{"compound": "monoclinic Ba1 Li1 Te3 Y1", "space_group": "P21/m", "method": "MACE-MPA-0 (machine-learned potential)", "bulk modulus [GPa]": 30}